Calculated properties

C9H6CoN6O2 in No. 12 / r²SCAN+rVV10 / unit cell volume 1001 Å³ / number of atoms in the cell 96
LaNiIn2 in No. 65 / revPBE / unit cell volume (16 atoms) 398.7 Å³
Li7Cu2N3 in No. 166 / GGA-PBE / unit-cell volume (hexagonal axes) 393.6 Å³ / number of formula units Z 3
MnV4O5 in No. 11 / r²SCAN+U / cell volume (20 atoms) 204.4 Å³ / volume per atom 10.22 Å³
Ti8MnCu3 in No. 123 / r²SCAN / unit cell volume (Z = 1) 185.6 Å³
Ta2WSi6 in No. 21 / GGA-PBEsol / conventional cell volume 251.7 Å³ / number of formula units Z 2 / volume per atom 13.98 Å³
Re2Co2BeSi in No. 63 / r²SCAN / cell volume V 264.7 Å³ / number of formula units Z 4 / volume per atom 11.03 Å³
ScRh3B2 in No. 191 / HISS / cell volume (6 atoms) 73.70 Å³ / volume per atom 12.28 Å³